DFT results

1. LiMnPtSn in F-43m: r²SCAN cell volume V 255.4 Å³, number of atoms in the cell 16
2. YZn<sub>11</sub>Si in C2/m: r²SCAN volume of the conventional unit cell 394.7 Å³, number of atoms in the cell 26, volume per atom 15.18 Å³